Simulation summary

Crystal & Space group & Theory & Result \\
\hline
ordered GaP₀.₅Sb₀.₅ & P4̄m2 & PBEsol & unit-cell volume 96.19 Å³; number of atoms in the cell 4; volume per atom 24.05 Å³ \\
Ge1 O8 S2 & C2/c & r²SCAN+rVV10 & unit cell volume 564.5 Å³; number of formula units Z 4; volume per atom 12.83 Å³ \\
MoWO6 & P4mm & PBEsol & conventional cell volume 111.5 Å³; number of formula units Z 1 \\
Cu2 Hf1 Y3 & P4/mmm & r2SCAN & volume of the conventional unit cell (Z = 1) 136.5 Å³ \\
Pb3 S1 Se1 Te2 Zn1 & Pm & PBEsol & volume of the conventional unit cell (Z = 1) 236.5 Å³ \\
Co3 Fe1 Pt2 & P3m1 & PET-OMat-S (machine-learned potential) & unit cell volume (Z = 2) 153.8 Å³; volume per atom 12.82 Å³ \\
Al1 B8 Nb1 Ti2 & P6/mmm & r2SCAN & cell volume (Z = 1) 104.4 Å³; volume per atom 8.700 Å³ \\
ordered Zr₀.₂₅Ti₀.₇₅O₂ & P3m1 & MACE-MPA-0 (machine-learned potential) & volume of the conventional unit cell 317.5 Å³; number of atoms in the cell 12; volume per atom 26.46 Å³ \\
Cu3 F2 O6 Te2 & C2/m & r²SCAN+rVV10 & volume of the unit cell (26 atoms) 373.4 Å³ \\
CsCl-type ZrIr & - & revTPSS & unit cell volume (2 atoms) 35.10 Å³ \\
AlB3P2As2 & Cmm2 & GFN1-xTB (tight binding) & unit cell volume 235.1 Å³; number of formula units Z 2; volume per atom 14.69 Å³ \\
Al2 Zr1 & P6₂22 & HSE06 & unit cell volume (Z = 3) 174.9 Å³ \\
Cr1 S6 Ta2 & C2/m & rVV10 & volume of the unit cell (18 atoms) 362.0 Å³ \\
Cu1 Ir6 Sc1 & Fm3̄m & r2SCAN & cell volume V 461.1 Å³; number of atoms in the cell 32 \\
As1 N7 Pd4 & R3 & PBEsol & unit-cell volume (hexagonal axes) 412.1 Å³; number of atoms in the cell 36 \\
O6 Ta1 Ti1 Y1 & P4₂nm & PET-OMat-S (machine-learned potential) & unit cell volume 224.0 Å³; number of atoms in the cell 18; volume per atom 12.44 Å³ \\
Ag3 La1 S3 & R3̄ & r2SCAN & unit cell volume (hexagonal axes) 963.5 Å³; number of formula units Z 6 \\
Ag1 Cr1 Te2 & R3̄m & PBEsol & unit cell volume (hexagonal axes) 326.2 Å³; number of formula units Z 3 \\
Cl4 Cu1 Fe1 & C2/m & rev-vdW-DF2 & volume of the conventional unit cell 249.4 Å³; number of formula units Z 2 \\
L10 PtPd & - & r2SCAN & unit cell volume 30.10 Å³; number of atoms in the cell 2; volume per atom 15.05 Å³ \\
NaSrP & P-62m & PBE & cell volume V (9 atoms) 231.1 Å³ \\
Co3 Cu1 Ta2 & R3̄m & PBEsol & cell volume (hexagonal axes, 18 atoms) 223.9 Å³ \\
Hf2 O6 Pd1 & Pca2₁ & r²SCAN+rVV10 & volume of the conventional unit cell 802.1 Å³; number of formula units Z 8 \\
Pb2 S1 Se1 Sn1 Te1 & Cmcm & r2SCAN & cell volume 723.7 Å³; number of formula units Z 4 \\
Ga5 Ir1 Y1 & P4/mmm & MS2 & unit cell volume 124.4 Å³; number of atoms in the cell 7 \\
Si3 Sr1 W5 & Cmmm & r2SCAN & unit cell volume (Z = 4) 695.2 Å³ \\
Cu1 O1 & Cmce & r²SCAN+rVV10 & volume of the conventional unit cell 159.4 Å³; number of atoms in the cell 16 \\
Pb3 Zn1 & P6₃/mmc & revPBE & unit cell volume (8 atoms) 235.5 Å³ \\
zinc-blende MgSe & - & PBE & unit cell volume (8 atoms) 215.1 Å³; volume per atom 26.89 Å³ \\
Be1 Cd3 S2 Se2 & R3m & PET-MAD-S 1.6 (machine-learned potential) & cell volume (hexagonal axes, Z = 3) 467.3 Å³ \\
Rh3 Sc1 Y2 & P4/mmm & PBEsol & volume of the unit cell 109.6 Å³; number of atoms in the cell 6; volume per atom 18.27 Å³ \\
Co1 Fe1 Mn2 & P4mm & MEAM (force field) & cell volume (4 atoms) 47.23 Å³; volume per atom 11.81 Å³ \\